At the r²SCAN+U level, CsCrCl₃ (cesium chromium trichloride) (space group C2/c) shows a unit cell volume (40 atoms) of 1153 Å³.

At the DFT-r2SCAN level, P₂RhSe₃Y₆ (space group C2/m) shows a unit cell volume of 567.6 Å³, a number of formula units Z of 2 and a volume per atom of 23.65 Å³.